Computed values

With r2SCAN, we obtain for SrLaRh2O6 [Imm2] a Rh–O nearest-neighbor distance of 2.01 Å, a La–O nearest-neighbor distance of 2.35 Å and a Sr–O nearest-neighbor distance of 2.39 Å.
With r2SCAN, we obtain for Sc2PdCu [P4/mmm] a Sc–Cu nearest-neighbor distance of 2.81 Å and a Sc–Pd nearest-neighbor distance of 2.85 Å.
Calculations on C14H8O3 [C2/c] with r2SCAN+rVV10 yield a C–H nearest-neighbor distance of 1.08 Å, a C–O nearest-neighbor distance of 1.21 Å and a first-neighbor distance r(C–C) of 1.39 Å.
With r2SCAN+rVV10, we obtain for Fr2SnI6 [Fm-3m] a Sn–I nearest-neighbor distance of 2.88 Å and a Fr–I nearest-neighbor distance of 4.13 Å.
Calculations on CsEuHgSe3 [Cmcm] with r2SCAN+rVV10 yield a Hg–Se nearest-neighbor distance of 2.60 Å, a Eu–Se nearest-neighbor distance of 2.96 Å and a Cs–Se nearest-neighbor distance of 3.58 Å.
With r2SCAN, we obtain for Sc2PdAu [P4/mmm] a Sc–Au nearest-neighbor distance of 2.89 Å and a Sc–Pd nearest-neighbor distance of 2.89 Å.
Calculations on Ni5GaAs [P4/mmm] with r2SCAN yield a Ni–As nearest-neighbor distance of 2.32 Å, a Ni–Ga nearest-neighbor distance of 2.50 Å and a first-neighbor distance r(Ni–Ni) of 2.50 Å.
With r2SCAN+rVV10, we obtain for 3R-Lu2CCl2 a Lu–C nearest-neighbor distance of 2.44 Å and a Lu–Cl nearest-neighbor distance of 2.69 Å.
With r2SCAN+rVV10, we obtain for Li2BaSiSe4 [I-42m] a Si–Se nearest-neighbor distance of 2.28 Å, a Li–Se nearest-neighbor distance of 2.63 Å and a Ba–Se nearest-neighbor distance of 3.30 Å.
With r2SCAN, we obtain for Cd6SnO8 [Fm-3m] a Sn–O nearest-neighbor distance of 2.08 Å and a Cd–O nearest-neighbor distance of 2.34 Å.
Calculations on ScNi15Zn4 [P4/mmm] with r2SCAN yield a first-neighbor distance r(Ni–Ni) of 2.48 Å, a Ni–Zn nearest-neighbor distance of 2.48 Å and a Sc–Ni nearest-neighbor distance of 2.53 Å.
With r2SCAN, we obtain for Pd2AuBi [P4/mmm] a Pd–Au nearest-neighbor distance of 2.86 Å and a Pd–Bi nearest-neighbor distance of 2.93 Å.
Calculations on Fr2ZrW3O12 [C2] with r2SCAN yield a W–O nearest-neighbor distance of 1.79 Å, a Zr–O nearest-neighbor distance of 2.08 Å and a Fr–O nearest-neighbor distance of 3.17 Å.
With r2SCAN+rVV10, we obtain for Li2CuIBr2 [Cmc21] a Cu–Br nearest-neighbor distance of 2.48 Å, a Li–Br nearest-neighbor distance of 2.51 Å and a Cu–I nearest-neighbor distance of 2.57 Å.
With r2SCAN, we obtain for CrNi14Rh [Amm2] a first-neighbor distance r(Ni–Ni) of 2.45 Å, a Cr–Ni nearest-neighbor distance of 2.48 Å and a Cr–Rh nearest-neighbor distance of 2.48 Å.
With r2SCAN+U, we obtain for KMnAlO4 [P2/m] a Mn–O nearest-neighbor distance of 1.90 Å, an Al–O nearest-neighbor distance of 1.91 Å and a K–O nearest-neighbor distance of 2.69 Å.